| crystal | symmetry | functional | reflection dip wavelength λ_dip [nm] | R at the reflectance dip [%] |
|---|---|---|---|---|
| Ho7Rh3 | P63mc | r2SCAN | 520 | 49 |
| NbRu4Zr3 | Pmmm, No. 47 | r2SCAN | 430 | 52 |
| Ga4Ir3NiY2 | P-4m2, No. 115 | r2SCAN | 490 | 51 |
| LaP2Pd4 | P42/mnm, No. 136 | r2SCAN | 520 | 46 |
| Al3CuRh4 | R-3m, No. 166 | r2SCAN | 540 | 47 |
| Ga2MnZn | P4/mmm, No. 123 | r2SCAN | 400 | 61 |
| YSc2SiC | P4/mmm | r2SCAN | 450 | 41 |
| SSiTi | P4/nmm, No. 129 | r2SCAN | 470 | 46 |